{"compound": "SrNiO3", "space_group": "Pm-3m", "method": "r²SCAN+U", "average frequency weighted by the Sr partial VDOS [cm⁻¹]": 128, "average frequency weighted by the Ni partial VDOS [cm⁻¹]": 249, "average frequency weighted by the O partial VDOS [cm⁻¹]": 286}
{"compound": "Ba3MgGe2O8", "space_group": "P-3m1, no. 164", "method": "DFT-r2SCAN", "shear modulus [GPa]": 52.2, "E-modulus [GPa]": 132, "Poisson's ratio σ": 0.27, "crystal density [g/cc]": 5.61, "inverse volume compressibility [GPa]": 94.0, "elastic anisotropy (universal index)": 0.57}